DFT results

We ran r2SCAN on Nb4AlSiC2 (space group P-6m2) (remark: metallic, and in good metals electrons carry most of the heat) and found that its electronic thermal conductivity from the Wiedemann–Franz law at room temperature is 40 W/m·K, its K/μ is 1.78, its longitudinal wave velocity is 7.23 km s⁻¹, its S-wave velocity V_S is 4.10 km s⁻¹, its average acoustic velocity is 4.56 km s⁻¹, its Debye temperature (Θ_D) is 560 K and its theoretical minimum κ_L is 1.5 W/m·K.
We ran r2SCAN on Mg2RuGe (space group P6_3/mmc) (remark: metallic, and in good metals electrons carry most of the heat) and found that its electronic thermal conductivity at room temperature from the Wiedemann–Franz law (PBEsol) is 24 W/m·K, its K/μ is 1.93, its longitudinal wave velocity is 5.57 km s⁻¹, its S-wave velocity V_S is 3.08 km s⁻¹, its average acoustic velocity is 3.43 km s⁻¹, its Debye temperature (Θ_D) is 394 K and its theoretical minimum κ_L is 0.97 W/m·K.